{"compound": "La2IrZn", "space_group": "Amm2", "method": "r2SCAN meta-GGA", "states at the Fermi level per eV per atom of its element (La 5d)": 0.92, "states at the Fermi level per eV per atom of its element (La 4f)": 0.082, "states at the Fermi level per eV per atom of its element (Ir 5d)": 0.24, "states at the Fermi level per eV per atom of its element (Zn 3d)": 0.012}
{"compound": "Li3Ba2MgBi4", "space_group": "P-4m2", "method": "r²SCAN+rVV10", "states at the Fermi level per eV per atom of its element (Ba 5d)": 0.040, "states at the Fermi level per eV per atom of its element (Bi 6s)": 0.013, "states at the Fermi level per eV per atom of its element (Bi 6p)": 0.16}
{"compound": "LiNb2O4", "space_group": "Pnnm", "method": "r2SCAN meta-GGA", "states at the Fermi level per eV per atom of its element (Nb 4d)": 1.23, "states at the Fermi level per eV per atom of its element (O 2p)": 0.16}
{"compound": "Ba2Zn2Ge", "space_group": "C2/m", "method": "r2SCAN meta-GGA", "states at the Fermi level per eV per atom of its element (Ba 5d)": 0.71, "states at the Fermi level per eV per atom of its element (Zn 3d)": 0.006, "states at the Fermi level per eV per atom of its element (Ge 4s)": 0.014, "states at the Fermi level per eV per atom of its element (Ge 4p)": 0.36}
{"compound": "LaNi3AuGa", "space_group": "P2/m", "method": "r2SCAN meta-GGA", "states at the Fermi level per eV per atom of its element (La 5d)": 0.61, "states at the Fermi level per eV per atom of its element (La 4f)": 0.059, "states at the Fermi level per eV per atom of its element (Ni 3d)": 0.61, "states at the Fermi level per eV per atom of its element (Au 5d)": 0.10, "states at the Fermi level per eV per atom of its element (Ga 4s)": 0.063, "states at the Fermi level per eV per atom of its element (Ga 4p)": 0.39}
{"compound": "ErPtGe2", "space_group": "Immm", "method": "r2SCAN meta-GGA", "states at the Fermi level per eV per atom of its element (Er 5d)": 0.37, "states at the Fermi level per eV per atom of its element (Pt 5d)": 0.14, "states at the Fermi level per eV per atom of its element (Ge 4s)": 0.029, "states at the Fermi level per eV per atom of its element (Ge 4p)": 0.19}
{"compound": "Cs5Ce2F12", "space_group": "C2/m", "method": "r²SCAN+U", "states at the Fermi level per eV per atom of its element (Ce 5d)": 0.001, "states at the Fermi level per eV per atom of its element (Ce 4f)": 5.05, "states at the Fermi level per eV per atom of its element (F 2p)": 0.014}
{"compound": "Ni4InSn6", "space_group": "I-42m", "method": "r2SCAN meta-GGA", "states at the Fermi level per eV per atom of its element (Ni 3d)": 0.57, "states at the Fermi level per eV per atom of its element (In 5s)": 0.22, "states at the Fermi level per eV per atom of its element (In 5p)": 0.21, "states at the Fermi level per eV per atom of its element (Sn 5s)": 0.14, "states at the Fermi level per eV per atom of its element (Sn 5p)": 0.34}
{"compound": "Ti4Pt2Cu3", "space_group": "P-3m1", "method": "r2SCAN meta-GGA", "states at the Fermi level per eV per atom of its element (Ti 3d)": 1.09, "states at the Fermi level per eV per atom of its element (Pt 5d)": 0.21, "states at the Fermi level per eV per atom of its element (Cu 3d)": 0.12}
{"compound": "La4PtTe3", "space_group": "Cmmm", "method": "r²SCAN+rVV10", "states at the Fermi level per eV per atom of its element (La 5d)": 0.94, "states at the Fermi level per eV per atom of its element (La 4f)": 0.10, "states at the Fermi level per eV per atom of its element (Pt 5d)": 0.10, "states at the Fermi level per eV per atom of its element (Te 5s)": 0.005, "states at the Fermi level per eV per atom of its element (Te 5p)": 0.082}
{"compound": "MgRh2Al2", "space_group": "P4/mbm", "method": "r2SCAN meta-GGA", "states at the Fermi level per eV per atom of its element (Rh 4d)": 0.33, "states at the Fermi level per eV per atom of its element (Al 3p)": 0.25}
{"compound": "tin monophosphide (SnP)", "space_group": "P4/mmm", "method": "r2SCAN meta-GGA", "states at the Fermi level per eV per atom of its element (Sn 5s)": 0.065, "states at the Fermi level per eV per atom of its element (Sn 5p)": 0.15, "states at the Fermi level per eV per atom of its element (P 3p)": 0.24}
{"compound": "Ta6MoFe5", "space_group": "Cmmm", "method": "r2SCAN meta-GGA", "states at the Fermi level per eV per atom of its element (Ta 5d)": 0.61, "states at the Fermi level per eV per atom of its element (Mo 4d)": 0.28, "states at the Fermi level per eV per atom of its element (Fe 3d)": 0.59}
{"compound": "MgAg5Au6", "space_group": "Cmmm", "method": "r2SCAN meta-GGA", "states at the Fermi level per eV per atom of its element (Ag 4d)": 0.040, "states at the Fermi level per eV per atom of its element (Au 5d)": 0.080}
{"compound": "VNi9Sb2", "space_group": "P4/mmm", "method": "r2SCAN meta-GGA", "states at the Fermi level per eV per atom of its element (V 3d)": 0.85, "states at the Fermi level per eV per atom of its element (Ni 3d)": 0.55, "states at the Fermi level per eV per atom of its element (Sb 5s)": 0.017, "states at the Fermi level per eV per atom of its element (Sb 5p)": 0.44}
{"compound": "SrMg2Pd2", "space_group": "I4/mmm", "method": "r2SCAN meta-GGA", "states at the Fermi level per eV per atom of its element (Sr 4d)": 0.57, "states at the Fermi level per eV per atom of its element (Pd 4d)": 0.19}
{"compound": "La6Sn2C", "space_group": "Fm-3m", "method": "r2SCAN meta-GGA", "states at the Fermi level per eV per atom of its element (La 5d)": 0.79, "states at the Fermi level per eV per atom of its element (La 4f)": 0.11, "states at the Fermi level per eV per atom of its element (Sn 5s)": 0.009, "states at the Fermi level per eV per atom of its element (Sn 5p)": 0.26, "states at the Fermi level per eV per atom of its element (C 2p)": 0.081}
{"compound": "ordered MnAs0.5P0.5", "space_group": "Pmma", "method": "r2SCAN meta-GGA", "states at the Fermi level per eV per atom of its element (Mn 3d)": 0.46, "states at the Fermi level per eV per atom of its element (As 4s)": 0.030, "states at the Fermi level per eV per atom of its element (As 4p)": 0.30, "states at the Fermi level per eV per atom of its element (P 3p)": 0.30}
{"compound": "Mg2PtSi2", "space_group": "C2/m", "method": "r2SCAN meta-GGA", "states at the Fermi level per eV per atom of its element (Pt 5d)": 0.17, "states at the Fermi level per eV per atom of its element (Si 3p)": 0.36}
{"compound": "Ca2MnIr3Si4", "space_group": "P-4m2", "method": "r2SCAN meta-GGA", "states at the Fermi level per eV per atom of its element (Ca 3d)": 0.32, "states at the Fermi level per eV per atom of its element (Mn 3d)": 0.66, "states at the Fermi level per eV per atom of its element (Ir 5d)": 0.51, "states at the Fermi level per eV per atom of its element (Si 3p)": 0.38}
{"compound": "LaRhPdSbAs", "space_group": "P4/nmm", "method": "r2SCAN meta-GGA", "states at the Fermi level per eV per atom of its element (La 5d)": 0.31, "states at the Fermi level per eV per atom of its element (La 4f)": 0.10, "states at the Fermi level per eV per atom of its element (Rh 4d)": 0.40, "states at the Fermi level per eV per atom of its element (Pd 4d)": 0.27, "states at the Fermi level per eV per atom of its element (Sb 5s)": 0.066, "states at the Fermi level per eV per atom of its element (Sb 5p)": 0.23}
{"compound": "MnPt6In", "space_group": "Fm-3m", "method": "r2SCAN meta-GGA", "states at the Fermi level per eV per atom of its element (Mn 3d)": 0.30, "states at the Fermi level per eV per atom of its element (Pt 5d)": 0.98, "states at the Fermi level per eV per atom of its element (In 5s)": 0.23, "states at the Fermi level per eV per atom of its element (In 5p)": 0.096}
{"compound": "Sc2AgAu", "space_group": "P4/mmm", "method": "r2SCAN meta-GGA", "states at the Fermi level per eV per atom of its element (Sc 3d)": 0.84, "states at the Fermi level per eV per atom of its element (Ag 4d)": 0.073, "states at the Fermi level per eV per atom of its element (Au 5d)": 0.082}
{"compound": "CoPt9Sn2", "space_group": "P4/mmm", "method": "r2SCAN meta-GGA", "states at the Fermi level per eV per atom of its element (Co 3d)": 0.48, "states at the Fermi level per eV per atom of its element (Pt 5d)": 0.66, "states at the Fermi level per eV per atom of its element (Sn 5s)": 0.036, "states at the Fermi level per eV per atom of its element (Sn 5p)": 0.095}